DFT results

formula, space group, functional, remark, result
LiBaSn3, R-3m, r2SCAN meta-GGA, -, conventional cell volume (hexagonal axes) 934.8 Å³; number of formula units Z 6
GeSeS, P2_1/c, r2SCAN meta-GGA, -, conventional cell volume (12 atoms) 329.9 Å³
MgZnSi2P4, P2_1, DFT (PBE), -, conventional cell volume 325.2 Å³; number of formula units Z 2; volume per atom 20.33 Å³
ordered Mg0.5Zn1.5La, P4/mmm, HSE06 hybrid DFT, doubtful: it relaxed to a cell whose proportions differ from the given one's by over 8%, conventional cell volume (6 atoms) 145.8 Å³; volume per atom 24.30 Å³
Co6PdCu, Pmm2, PET-OMat-S (machine-learned potential), -, conventional cell volume 92.84 Å³; number of atoms in the cell 8; volume per atom 11.60 Å³
phosphorus (P), Cmce, PBE+D3(BJ), -, conventional cell volume (8 atoms) 141.1 Å³; volume per atom 17.63 Å³
AgCuHgSiS4, I-4, TM, -, conventional cell volume 326.9 Å³; number of formula units Z 2
WMn2Pt, P4/mmm, DFT-LDA, -, conventional cell volume (Z = 1) 50.45 Å³
tetragonal rutile vanadium dioxide, -, r2SCAN meta-GGA, -, conventional cell volume 58.35 Å³; number of formula units Z 2
Fe2CoNi2, R-3m, r2SCAN meta-GGA, -, conventional cell volume (hexagonal axes) 167.2 Å³; number of formula units Z 3
Ca3Sn4Te8, C2/m, r2SCAN+rVV10, -, conventional cell volume 993.3 Å³; number of atoms in the cell 30
CoSbTe, P2/m, r2SCAN+rVV10, -, conventional cell volume 124.1 Å³; number of atoms in the cell 6
Eu2GeN2O2, P-3m1, DFT (PBEsol), -, conventional cell volume (Z = 1) 112.1 Å³
K2Ca2AsBi, P4mm, DFT (PBEsol), -, conventional cell volume 216.4 Å³; number of atoms in the cell 6
Ti3W3Al2C4, P-3m1, r2SCAN meta-GGA, -, conventional cell volume 149.8 Å³; number of atoms in the cell 12; volume per atom 12.48 Å³
zhangpeishanite (BaFCl), -, DFT-LDA, -, conventional cell volume 130.9 Å³; number of formula units Z 2; volume per atom 21.82 Å³
Co2Fe, I4/mcm, MACE-MPA-0 (machine-learned potential), -, conventional cell volume 141.4 Å³; number of atoms in the cell 12
Ni2CuSn, Fm-3m, optB88-vdW, -, conventional cell volume 217.5 Å³; number of formula units Z 4
V2W, C2/m, DFT (PBEsol), -, conventional cell volume 83.43 Å³; number of atoms in the cell 6
CsGeB3O7, Pna2_1, PBE0, -, conventional cell volume 682.6 Å³; number of atoms in the cell 48
half-Heusler titanium cobalt antimonide, -, rev-vdW-DF2, -, conventional cell volume 205.3 Å³; number of formula units Z 4
AgInPCl, P3m1, PET-OMAD-S+D3(BJ) (machine-learned potential), -, conventional cell volume 99.50 Å³; number of formula units Z 1; volume per atom 24.87 Å³
Tm6ReO12, R-3, r2SCAN meta-GGA, -, "conventional cell volume (hexagonal axes, 57 atoms) 727.3 Å³; volume per atom 12.76 Å³"
Cu3PSe2S2, Pmn21, r2SCAN meta-GGA, -, conventional cell volume 299.2 Å³; number of atoms in the cell 16; volume per atom 18.70 Å³
Ta4Mo3Pt, Pmmm, HSE06 hybrid DFT, -, conventional cell volume 132.2 Å³; number of atoms in the cell 8; volume per atom 16.53 Å³
Al2InN3, P-3m1, DFT (PBEsol), -, conventional cell volume 58.23 Å³; number of formula units Z 1
Ta3NbV2N6, P321, PET-OMat-S (machine-learned potential), -, conventional cell volume 130.3 Å³; number of atoms in the cell 12
michenerite (PdBiTe), -, PET-MAD-S 1.6 (machine-learned potential), -, conventional cell volume 305.0 Å³; number of atoms in the cell 12
thallium antimony sulfide (TlSbS2), Cm, r2SCAN meta-GGA, -, conventional cell volume (8 atoms) 210.7 Å³; volume per atom 26.34 Å³
Rb2Zr11NbTe8, Cmmm, r2SCAN meta-GGA, -, conventional cell volume 1302 Å³; number of formula units Z 2
HoMgCu2Zn2, Imm2, r2SCAN meta-GGA, -, conventional cell volume 193.2 Å³; number of atoms in the cell 12
Li4CrNbW2O12, P1, r2SCAN+U, -, conventional cell volume 202.2 Å³; number of formula units Z 1